According to r²SCAN+D3(BJ), ordered Nb2CSe0.5S0.5Te in Cm, no. 8 (+1.5% biaxial strain parallel to (100)) has a longest distance from Se to its first shell of neighbours of 2.629 Å and a strain normal to the (100) plane of -0.737 %.